Computed values

crystal & space group & system & functional & result \\
\hline
calcium copper cobalt oxide (CaCu$_3$Co$_4$O$_{12}$) & #204 & - & r²SCAN & formation energy -1.27 eV per atom \\
GeSbTe$_3$ & #148 & (0001)-oriented surface, outermost layer 3 Te, subsurface Ge & r²SCAN+rVV10 & cleavage energy 19.3 meV/Å²; tensile surface stress averaged over directions 0.1 N/m \\